Calculated properties

| Crystal | Space group | System | Method | Remark | Result |
|---|---|---|---|---|---|
| hexagonal La2O3 | - | Pr-for-La substitution, at the allowed chemical potentials that minimize its formation energy | r2SCAN with HSE06 band edges | further charges may be stable | E_form at the VBM (q = 0) -0.01 eV |
| wurtzite BeO | P63mc | O vacancy, in the growth that favours it most | r2SCAN with HSE06 band edges | further charges may be stable | E_form at the VBM (q = +2) -6.27 eV; E_form at the VBM (q = +1) -2.21 eV; E_form at the VBM (q = 0) 2.03 eV; E_form at the VBM (q = -1) 10.59 eV; E_form at the VBM (q = -2) 19.04 eV |
| TiFeRhAl | F-43m | Si-for-Al substitution, at the allowed chemical potentials that minimize its formation energy | r2SCAN with HSE06 band edges | - | E_form at the VBM (q = +1) 0.37 eV; E_form at the VBM (q = 0) 1.66 eV |
| spinel MgSc2S4 | - | Cl-for-S substitution, at the allowed chemical potentials that minimize its formation energy | r2SCAN with HSE06 band edges | - | E_form at the VBM (q = +1) -1.69 eV; E_form at the VBM (q = 0) 0.90 eV |
| Li4Ca2MgSi2N6 | C2/m | Si vacancy defect, at the allowed chemical potentials that minimize its formation energy | r2SCAN with HSE06 band edges | - | E_form at the VBM (q = -4) 13.52 eV |
| chalcopyrite CdGeP2 | I-42d | In-for-Cd substitution, at the allowed chemical potentials that minimize its formation energy | r2SCAN with HSE06 band edges | - | E_form at the VBM (q = +1) -0.64 eV; E_form at the VBM (q = 0) 1.02 eV |
| ZnSnSbAs | Cc | Al-for-Sn substitution, at the allowed chemical potentials that minimize its formation energy | r2SCAN+rVV10 with HSE06 band edges | - | E_form at the VBM (q = 0) 0.42 eV; E_form at the VBM (q = -1) 0.44 eV |
| β-SrCN2 | R-3m | interstitial Sr, in the growth that favours it most | r2SCAN with HSE06 band edges | further charges may be stable | E_form at the VBM (q = +2) -3.19 eV; E_form at the VBM (q = +1) -1.04 eV; E_form at the VBM (q = 0) 2.40 eV |
| stannite Ag2CdGeSe4 | - | Cd-on-Ag antisite, at the allowed chemical potentials that minimize its formation energy | r2SCAN+rVV10 with HSE06 band edges | further charges may be stable | E_form at the VBM (q = +1) -0.40 eV; E_form at the VBM (q = 0) 0.47 eV |
| IrPTe | Pbca | As-for-P substitution, at the allowed chemical potentials that minimize its formation energy | r2SCAN with HSE06 band edges | - | E_form at the VBM (q = 0) 0.03 eV |
| type-II clathrate Ge | - | substitutional C impurity, under growth conditions most conducive to the defect, on the 8a site at (0.12, 0.12, 0.12) | r2SCAN with HSE06 band edges | - | E_form at the VBM (q = 0) 2.04 eV |
| BeSiP2 | I-42d | As-for-Si substitution, at the allowed chemical potentials that minimize its formation energy | r2SCAN with HSE06 band edges | - | E_form at the VBM (q = +1) -0.05 eV; E_form at the VBM (q = 0) 1.45 eV; E_form at the VBM (q = -1) 3.41 eV |
| Ag2CdZn3Ga2S8 | P1 | interstitial H, in the growth that favours it most | r2SCAN with HSE06 band edges | - | E_form at the VBM (q = +1) 0.13 eV; E_form at the VBM (q = -1) 4.14 eV |
| α-TiNI | - | Te-for-I substitution, in equilibrium with the host's decomposition products | r2SCAN+rVV10 with HSE06 band edges | further charges may be stable | E_form at the VBM (q = +1) 1.28 eV; E_form at the VBM (q = 0) 1.72 eV; E_form at the VBM (q = -1) 2.09 eV |
| V2Te2O9 | P21/c | interstitial Te, in the growth that favours it most | r2SCAN with HSE06 band edges | - | E_form at the VBM (q = +4) -5.50 eV; E_form at the VBM (q = +3) -3.63 eV; E_form at the VBM (q = 0) 3.21 eV |
| Hf2TiS6 | C2/m | Nb-for-Hf substitution, at the allowed chemical potentials that minimize its formation energy | r2SCAN+rVV10 with HSE06 band edges | - | E_form at the VBM (q = +1) -0.31 eV; E_form at the VBM (q = 0) 0.56 eV |